DFT results

crystal  symmetry  method  result
RbMgRhF6  Imma  DFT (r2SCAN)  NN Mg–F separation 1.92 angstrom; NN Rh–F separation 1.97 angstrom; NN Rb–F separation 2.95 angstrom
F8HgRb3Tl3  R-3m  DFT (r2SCAN)  NN Hg–F separation 2.33 angstrom; NN Rb–F separation 2.77 angstrom; NN Tl–F separation 2.77 angstrom
Br2Cl4NpRb2  I4/mmm  r²SCAN+U  NN Np–Cl separation 2.60 angstrom; NN Np–Br separation 2.78 angstrom; NN Rb–Br separation 3.74 angstrom
MnO7SnSr3  I4mm  r²SCAN+U  NN Mn–O separation 1.87 angstrom; NN Sn–O separation 1.97 angstrom; NN Sr–O separation 2.44 angstrom